Simulation summary

ordered ZnSe₀.₈S₀.₂ (space group No. 160), S self-interstitial (Sᵢ), at the defect's most favorable μ limit / r2SCAN with HSE06 band edges / formation energy (E_F = E_g/2) 1.98 eV